{"formula": "beta-Mn-type Mo3Re2C", "xc": "PBEsol", "unit-cell volume (Z = 4) [Å³]": 323.5, "volume per atom [Å³]": 13.48}